Calculated properties

## Al4GaN5 (space group No. 44)
PET-OMat-S+D3(BJ) (machine-learned potential) results
wavenumber of the lowest-lying optical phonon at the Brillouin zone centre (negative if imaginary): 158.0 cm^-1

## AuPtY4Se2 (space group No. 10)
r²SCAN+rVV10 results
C46: 19.4 GPa

## La4MgTi3O12 (space group P-1)
r²SCAN+U results
net magnetization: 0.094 T

## monoclinic Cu2SiS3
DFT-r2SCAN results
conduction-band Fröhlich electron–phonon coupling constant: 0.216
polaron binding energy E_pol (electron): 11 meV
electron-polaron mass m_pol: 0.30 m_e
average LO phonon energy: 49 meV

## y-Y2Si2O7, self-trapped electron
DFT-r2SCAN results
polaron stabilization energy: 0.76 eV
energy level below the conduction band minimum: 3.45 eV
distortion energy E_dist: 2.69 eV
hopping barrier: 0.76 eV

## TbCrO4 (space group I41/a)
r²SCAN+U results
electric field gradient (EFG) Vzz at chromium nuclei: -4.54 ×10²¹ V/m²
EFG asymmetry parameter η at the Cr site: 0.00
magnitude of CQ(Cr): 16.5 MHz
maximum chromium nuclear quadrupole resonance (NQR) frequency: 8.24 MHz
electric field gradient (EFG) Vzz at oxygen nuclei: 5.20 ×10²¹ V/m²
EFG asymmetry parameter η at the O site: 0.70

## Sr4AuN (space group I41/a)
DFT-r2SCAN results
average interband ε₂ between 800 and 2500 nm: 19

## Cr4Zr3NbF24 (space group Pm)
r²SCAN+U results
E_above_hull: 43 meV per atom
crystal density: 3.13 g/cm³